Simulation summary

DFT (PBEsol) run on Ba2AuCu [R3m], (11-20) surface, 9.1 Å film finished: surface energy = 0.57 J m-2
r2SCAN meta-GGA run on (010) Cu27Ag13 surface [P1, no. 1] finished: surface energy = 1.33 J m-2
r2SCAN meta-GGA run on (100) rock-salt neptunium monophosphide surface, terminated by NpP over NpP finished: surface energy = 0.90 J m-2
r2SCAN meta-GGA run on GdCrO3 [Pnma], (001) surface finished: surface energy = 1.75 J m-2
r2SCAN meta-GGA run on Er2GeSi2 [Immm], (121) surface finished: surface energy = 1.12 J m-2
rigid-ion Morse (force field) run on (11-20) α-ferric oxide surface [R-3c, no. 167], film thickness 7.0 Å finished: surface energy = 3.73 J m-2; vs lab value: Fe2O3 (R-3c): mean surface energy = 1.357 J/m²
r2SCAN meta-GGA run on (101) Y3Ni4B4C3 surface [I4/mmm, no. 139], terminated by half a plane of Y over Ni, B, C and Y finished: surface energy = 2.25 J m-2
r2SCAN+rVV10 run on (11-1) patronite vanadium tetrasulfide surface, terminated by 2 S over S finished: surface energy = 0.16 J m-2
r2SCAN meta-GGA run on (116) Ag2MgGeTe4 surface [I-42m, no. 121] (remark: perhaps lowered by a distortion) finished: surface energy = 0.35 J m-2
r2SCAN+rVV10 run on (001) Hg2Cd2TeSe3 surface [C2, no. 5] finished: surface energy = 0.36 J m-2
r2SCAN meta-GGA run on (110) Sc2C3 surface [I4/mmm, no. 139] finished: surface energy = 1.39 J m-2
r2SCAN meta-GGA run on (001) Au3In surface [Pmmn, no. 59], terminated by 2 Au over AuIn finished: surface energy = 0.60 J m-2
r2SCAN meta-GGA run on (11-26) YZr2B6 surface [P6/mmm, no. 191] finished: surface energy = 2.78 J m-2
r2SCAN+rVV10 run on (10-13) Bi2PTe3IBr2 surface [P31m, no. 157] (remark: may be polar) finished: surface energy = 0.43 J m-2
r2SCAN meta-GGA run on (103) HgBeS2 surface [I-42d, no. 122] finished: surface energy = 0.54 J m-2
r2SCAN meta-GGA run on (10-12) BaAgZn surface [P-6m2, no. 187] finished: surface energy = 0.62 J m-2
r2SCAN meta-GGA run on MgAg2Sn [Fm-3m], (111) surface (remark: perhaps lowered by a distortion) finished: surface energy = 0.53 J m-2
DFT-LDA run on (010) CoNiCu4 surface [Cm, no. 8], film thickness 3.7 Å (remark: doubtful: it includes the strain energy of another functional's geometry) finished: surface energy = 2.80 J m-2
r2SCAN meta-GGA run on (010) Ca2YIrO6 surface [P2_1/c, no. 14], terminated by O over O and Ca finished: surface energy = 1.38 J m-2
r2SCAN meta-GGA run on (110) WBe22 surface [Fd-3m, no. 227], terminated by half a plane of Be over 2 Be and 5 Be finished: surface energy = 2.57 J m-2
r2SCAN meta-GGA run on (0001) K6O surface [P6_3/m, no. 176] finished: surface energy = 0.11 J m-2
r2SCAN meta-GGA run on YMg5Pd6 [Cmmm], (121) surface finished: surface energy = 1.11 J m-2
r2SCAN meta-GGA run on (100) GdAl surface [Pbcm, no. 57], terminated by Gd over Al finished: surface energy = 1.27 J m-2
DFT-LDA run on (010) Zn2SeTe surface [Cm, no. 8], film thickness 10.4 Å (remark: doubtful: it includes the strain energy of another functional's geometry) finished: surface energy = 0.43 J m-2
r2SCAN meta-GGA run on Zr3Nb2Ge3 [P63/mcm], (10-11) surface finished: surface energy = 2.11 J m-2
r2SCAN+rVV10 run on Mg2HgCdTe4 [I-4], (110) surface (remark: perhaps lowered by a distortion) finished: surface energy = 0.46 J m-2
r2SCAN meta-GGA run on MnAsS [Pmn21], (110) surface, ending in AsS over Mn finished: surface energy = 0.47 J m-2
r2SCAN meta-GGA run on (10-14) BaCu2Si surface [R-3m, no. 166], terminated by Cu over BaSi finished: surface energy = 0.87 J m-2
r2SCAN meta-GGA run on LaCoGa [P4/nmm], (001) surface finished: surface energy = 0.44 J m-2
r2SCAN meta-GGA run on (0001) Ge2Sb2S5 surface [P-3m1, no. 164] finished: surface energy = 0.03 J m-2
r2SCAN meta-GGA run on (100) SrPtZn surface [P4/nmm, no. 129], film thickness 4.3 Å finished: surface energy = 0.81 J m-2
r2SCAN meta-GGA run on Co3Pt8 [C2/m], (31-2) surface finished: surface energy = 1.74 J m-2